Computed values

compound, space group, functional, result
HfNb2Al2, #127, DFT-r2SCAN, unscreened intraband plasma energy 4.09 eV; lowest principal unscreened plasma frequency 2.54 eV; lowest plasmon energy 17.91 eV; solar absorptance at zero transmittance 48 %; visible light transmittance of a 10 nm film 27 %; hyperbolic spectral bandwidth Δ(ħω) 0.00 eV
Mg2Pd8Sb, #12, DFT-r2SCAN, unscreened intraband plasma energy 4.35 eV; lowest principal unscreened plasma frequency 3.70 eV; −ε_1/ε_2 at 633 nm 0.41; solar absorptance at zero transmittance 36 %; visible light transmittance of a 10 nm film 28 %; hyperbolic spectral bandwidth Δ(ħω) 0.00 eV
Ca2Rh5Ga2Sb, #127, DFT-r2SCAN, unscreened intraband plasma energy 3.55 eV; lowest principal unscreened plasma frequency 2.49 eV; lowest plasmon energy 12.74 eV; −ε_1/ε_2 at 633 nm 0.25; solar absorptance at zero transmittance 45 %; visible light transmittance of a 10 nm film 31 %
Nb3Ru4Al, #123, DFT-r2SCAN, unscreened intraband plasma energy 4.16 eV; lowest principal unscreened plasma frequency 2.31 eV; lowest plasmon energy 15.18 eV; solar absorptance at zero transmittance 42 %; visible light transmittance of a 10 nm film 14 %; hyperbolic spectral bandwidth Δ(ħω) 0.00 eV
Sc2RhIn, P4/mmm, DFT-r2SCAN, unscreened intraband plasma energy 4.11 eV; lowest principal unscreened plasma frequency 4.06 eV; lowest plasmon energy 12.38 eV; solar absorptance at zero transmittance 46 %; visible light transmittance of a 10 nm film 29 %; hyperbolic spectral bandwidth Δ(ħω) 0.00 eV
LaMg10Ag2, Fmmm, DFT-r2SCAN, unscreened intraband plasma energy 4.03 eV; lowest principal unscreened plasma frequency 3.68 eV; lowest plasmon energy 10.21 eV; −ε_1/ε_2 at 633 nm 1.1; solar absorptance at zero transmittance 26 %; visible light transmittance of a 10 nm film 25 %
NiRhPt, Cmcm, DFT-r2SCAN, unscreened intraband plasma energy 6.35 eV; lowest principal unscreened plasma frequency 5.45 eV; lowest plasmon energy 23.35 eV; −ε_1/ε_2 at 633 nm 0.75; solar absorptance at zero transmittance 24 %; visible light transmittance of a 10 nm film 16 %
NiPd5Zn6, #65, DFT-r2SCAN, unscreened intraband plasma energy 6.98 eV; lowest principal unscreened plasma frequency 5.97 eV; −ε_1/ε_2 at 633 nm 0.61; solar absorptance at zero transmittance 33 %; visible light transmittance of a 10 nm film 35 %; hyperbolic spectral bandwidth Δ(ħω) 0.00 eV
YMgAl, P63/mmc, DFT-r2SCAN, unscreened intraband plasma energy 3.01 eV; lowest principal unscreened plasma frequency 2.82 eV; lowest plasmon energy 13.16 eV; solar absorptance at zero transmittance 44 %; visible light transmittance of a 10 nm film 19 %; hyperbolic spectral bandwidth Δ(ħω) 0.00 eV
PtCd4, #229, DFT-r2SCAN, unscreened intraband plasma energy 2.57 eV; lowest plasmon energy 8.44 eV; −ε_1/ε_2 at 633 nm 0.62; solar absorptance at zero transmittance 37 %; visible light transmittance of a 10 nm film 21 %; absorptive part ε_2 of the interband dielectric function averaged from 800 to 2500 nm 23
LaMgIrIn3, Pmma, DFT-r2SCAN, unscreened intraband plasma energy 3.52 eV; lowest principal unscreened plasma frequency 3.42 eV; lowest plasmon energy 12.53 eV; solar absorptance at zero transmittance 45 %; visible light transmittance of a 10 nm film 19 %; hyperbolic spectral bandwidth Δ(ħω) 0.00 eV
Nb2Ru5AlSi2, #127, DFT-r2SCAN, unscreened intraband plasma energy 2.72 eV; lowest principal unscreened plasma frequency 1.48 eV; lowest plasmon energy 22.31 eV; solar absorptance at zero transmittance 45 %; visible light transmittance of a 10 nm film 20 %; hyperbolic spectral bandwidth Δ(ħω) 0.11 eV
CaIr2Ga5, #71, DFT-r2SCAN, unscreened intraband plasma energy 4.58 eV; lowest principal unscreened plasma frequency 3.98 eV; lowest plasmon energy 14.81 eV; −ε_1/ε_2 at 633 nm 0.10; solar absorptance at zero transmittance 40 %; visible light transmittance of a 10 nm film 26 %
Ni3In2Te2, R-3m, DFT-r2SCAN, unscreened intraband plasma energy 3.41 eV; lowest principal unscreened plasma frequency 2.89 eV; lowest plasmon energy 14.78 eV; solar absorptance at zero transmittance 47 %; visible light transmittance of a 10 nm film 24 %; hyperbolic spectral bandwidth Δ(ħω) 0.00 eV
Fe6Ge2N, #123, DFT-r2SCAN, unscreened intraband plasma energy 2.69 eV; lowest principal unscreened plasma frequency 2.23 eV; lowest plasmon energy 17.79 eV; −ε_1/ε_2 at 633 nm 0.07; solar absorptance at zero transmittance 42 %; visible light transmittance of a 10 nm film 22 %
MgPdAuSn, #216, DFT-r2SCAN, unscreened intraband plasma energy 6.60 eV; lowest plasmon energy 12.96 eV; −ε_1/ε_2 at 633 nm 0.05; solar absorptance at zero transmittance 34 %; visible light transmittance of a 10 nm film 19 %; absorptive part ε_2 of the interband dielectric function averaged from 800 to 2500 nm 24
NiAu4Zn5, #123, DFT-r2SCAN, unscreened intraband plasma energy 8.03 eV; lowest principal unscreened plasma frequency 7.21 eV; lowest plasmon energy 11.60 eV; −ε_1/ε_2 at 633 nm 1.0; solar absorptance at zero transmittance 22 %; visible light transmittance of a 10 nm film 32 %
Sc6SbAs3S2, #12, DFT-r2SCAN, unscreened intraband plasma energy 3.96 eV; lowest principal unscreened plasma frequency 3.85 eV; lowest plasmon energy 17.74 eV; solar absorptance at zero transmittance 60 %; visible light transmittance of a 10 nm film 43 %; hyperbolic spectral bandwidth Δ(ħω) 0.00 eV
CuZn4Al, #69, DFT-r2SCAN, unscreened intraband plasma energy 6.27 eV; lowest principal unscreened plasma frequency 5.74 eV; lowest plasmon energy 12.74 eV; −ε_1/ε_2 at 633 nm 0.61; solar absorptance at zero transmittance 24 %; visible light transmittance of a 10 nm film 11 %
La2Pd3Al9, #63, DFT-r2SCAN, unscreened intraband plasma energy 2.19 eV; lowest principal unscreened plasma frequency 1.80 eV; lowest plasmon energy 14.62 eV; solar absorptance at zero transmittance 43 %; visible light transmittance of a 10 nm film 16 %; hyperbolic spectral bandwidth Δ(ħω) 0.00 eV
BaCaRu2Ge2, #99, DFT-r2SCAN, unscreened intraband plasma energy 1.92 eV; lowest principal unscreened plasma frequency 1.85 eV; lowest plasmon energy 12.18 eV; solar absorptance at zero transmittance 55 %; visible light transmittance of a 10 nm film 34 %; hyperbolic spectral bandwidth Δ(ħω) 0.00 eV
Sc5ZrNi6, Cmmm, DFT-r2SCAN, unscreened intraband plasma energy 5.56 eV; lowest principal unscreened plasma frequency 5.33 eV; lowest plasmon energy 13.40 eV; solar absorptance at zero transmittance 42 %; visible light transmittance of a 10 nm film 43 %; hyperbolic spectral bandwidth Δ(ħω) 0.00 eV
Yb3Ag2Al7, #166, DFT-r2SCAN, unscreened intraband plasma energy 3.69 eV; lowest principal unscreened plasma frequency 2.73 eV; lowest plasmon energy 13.93 eV; −ε_1/ε_2 at 633 nm 0.03; solar absorptance at zero transmittance 37 %; visible light transmittance of a 10 nm film 19 %
CoPd2Al3, P4/mmm, DFT-r2SCAN, unscreened intraband plasma energy 5.91 eV; lowest principal unscreened plasma frequency 3.22 eV; lowest plasmon energy 18.34 eV; −ε_1/ε_2 at 633 nm 0.66; solar absorptance at zero transmittance 35 %; visible light transmittance of a 10 nm film 55 %
ErVB4, #55, DFT-r2SCAN, unscreened intraband plasma energy 1.89 eV; lowest principal unscreened plasma frequency 1.45 eV; lowest plasmon energy 20.61 eV; solar absorptance at zero transmittance 50 %; visible light transmittance of a 10 nm film 26 %; hyperbolic spectral bandwidth Δ(ħω) 0.00 eV
Zr4Pd2N, #227, DFT-r2SCAN, unscreened intraband plasma energy 2.05 eV; lowest plasmon energy 12.91 eV; −ε_1/ε_2 at 633 nm 0.07; solar absorptance at zero transmittance 47 %; visible light transmittance of a 10 nm film 34 %; absorptive part ε_2 of the interband dielectric function averaged from 800 to 2500 nm 39
TiBe12, I4/mmm, DFT-r2SCAN, unscreened intraband plasma energy 5.19 eV; lowest principal unscreened plasma frequency 4.41 eV; lowest plasmon energy 19.42 eV; −ε_1/ε_2 at 633 nm 0.04; solar absorptance at zero transmittance 43 %; visible light transmittance of a 10 nm film 28 %
SrHfSb2, #166, r²SCAN+rVV10, unscreened intraband plasma energy 2.34 eV; lowest principal unscreened plasma frequency 1.93 eV; lowest plasmon energy 14.50 eV; −ε_1/ε_2 at 633 nm 0.01; solar absorptance at zero transmittance 58 %; visible light transmittance of a 10 nm film 48 %
Cr2MnSnN, P4/mmm, DFT-r2SCAN, unscreened intraband plasma energy 2.30 eV; lowest plasmon energy 14.87 eV; −ε_1/ε_2 at 633 nm 0.01; solar absorptance at zero transmittance 46 %; visible light transmittance of a 10 nm film 30 %; absorptive part ε_2 of the interband dielectric function averaged from 800 to 2500 nm 38
Nb4AuIn, #65, DFT-r2SCAN, unscreened intraband plasma energy 5.09 eV; lowest principal unscreened plasma frequency 3.90 eV; lowest plasmon energy 14.46 eV; −ε_1/ε_2 at 633 nm 0.12; solar absorptance at zero transmittance 39 %; visible light transmittance of a 10 nm film 22 %
Rb2TlAg2Br7, #139, r²SCAN+rVV10, unscreened intraband plasma energy 2.42 eV; lowest principal unscreened plasma frequency 0.28 eV; lowest plasmon energy 1.58 eV; width Δ(ħω) of the transparency band above the plasmon 0.00 eV; solar absorptance at zero transmittance 68 %; visible light transmittance of a 10 nm film 92 %
Y2ScSi2, #127, DFT-r2SCAN, unscreened intraband plasma energy 2.44 eV; lowest principal unscreened plasma frequency 2.13 eV; lowest plasmon energy 14.83 eV; solar absorptance at zero transmittance 52 %; visible light transmittance of a 10 nm film 27 %; hyperbolic spectral bandwidth Δ(ħω) 0.00 eV